Computed values

Compound, Space group, Theory, Energy separation ΔE to the next valence band [eV]
AgCuHgI4, P222, r²SCAN+rVV10, 0.00
hexagonal Y2CSe, No. 194, DFT (r2SCAN), 0.00